{"compound": "Ge6 Mo2 Nb1", "space_group": "C222", "method": "r²SCAN", "magnitude of the Mo quadrupole coupling constant [MHz]": 0.552, "highest NQR transition frequency for Mo [MHz]": 0.150}
{"compound": "Ba2 In1 Se5 Y1", "space_group": "Cmc2_1", "method": "r²SCAN and r²SCAN+rVV10", "highest linear electro-optical (Pockels) coefficient [pm/V]": 2.83, "maximum electro-optic figure of merit n³r [pm/V]": 44.2, "maximum n³r/ε with ε along the applied field [pm/V]": 3.39}